| Formula | Symmetry | Functional | Result |
|---|---|---|---|
| SrAl2SnO6 | R32 | DFT (LDA) | cell volume (hexagonal axes) 303.1 Å³; number of formula units Z 3 |
| GeSi5N8 | I-4 | PW91 | cell volume 284.9 Å³; number of formula units Z 2; volume per atom 10.17 Å³ |
| Ca2Si3O8 | C2/m | SevenNet-l3i5 (machine-learned potential) | cell volume (Z = 2) 277.8 Å³; volume per atom 10.68 Å³ |
| LaAcCoAlO6 | F-43m | DFT (r2SCAN) | cell volume 447.2 Å³; number of atoms in the cell 40 |
| ZrWO5 | P21/c | r2SCAN+rVV10 | cell volume (Z = 4) 339.4 Å³ |
| CaPb2SnTe4 | P4/mmm | DFT (PBEsol) | cell volume (8 atoms) 259.9 Å³; volume per atom 32.49 Å³ |
| Mo2SeTe3 | P21/m | r2SCAN+D3(BJ) | cell volume (12 atoms) 296.2 Å³; volume per atom 24.68 Å³ |
| RbLiZnF6 | P312 | vdW-DF-C09 | cell volume (9 atoms) 138.4 Å³; volume per atom 15.38 Å³ |
| DyAlO3 | R-3c | SevenNet-0 (machine-learned potential) | cell volume (hexagonal axes, 30 atoms) 310.5 Å³ |
| Fe2Pt3Ni2 | C2/m | DFT (PBEsol) | cell volume (Z = 2) 180.0 Å³ |
| Mg2Zn3S4Te | R3m | MACE-MPA-0+D3(BJ) (machine-learned potential) | cell volume (hexagonal axes) 668.8 Å³; number of formula units Z 3; volume per atom 22.29 Å³ |
| Zn6TeS2Se3 | C2 | DFT (PBEsol) | cell volume 530.9 Å³; number of atoms in the cell 24 |
| RhNbO4 | I41md | DFT (r2SCAN) | cell volume (24 atoms) 269.0 Å³ |
| TmHfN2 | I41/amd | DFT (r2SCAN) | cell volume (16 atoms) 199.0 Å³; volume per atom 12.44 Å³ |
| CuAlSe2 | R-3m | DFT (PBE) | cell volume (hexagonal axes) 275.9 Å³; number of formula units Z 3; volume per atom 22.99 Å³ |
| CoFeO(PO4) | C2/c | r2SCAN+rVV10 | cell volume (Z = 4) 347.5 Å³ |
| CaSn2O5 | Cmcm | DFT (LDA) | cell volume (Z = 4) 447.1 Å³ |
| BiF3 | Pnma | DFT (r2SCAN) | cell volume 222.4 Å³; number of atoms in the cell 16; volume per atom 13.90 Å³ |
| La5As4Sb | Immm | DFT (r2SCAN) | cell volume 616.9 Å³; number of formula units Z 2 |
| rock-salt CdO | - | PBEsol+U | cell volume 103.2 Å³; number of atoms in the cell 8 |
| Pb4PrTe5 | R-3m | DFT (r2SCAN) | cell volume (hexagonal axes, Z = 3) 1058 Å³; volume per atom 35.26 Å³ |
| Ba2RuTaO6 | Fm-3m | DFT (LDA) | cell volume 509.3 Å³; number of atoms in the cell 40 |
| RbKMn2F6 | Fm-3m | r2SCAN+U | cell volume (40 atoms) 598.8 Å³; volume per atom 14.97 Å³ |
| SiGe4C | P3m1 | SCAN | cell volume (Z = 1) 113.1 Å³ |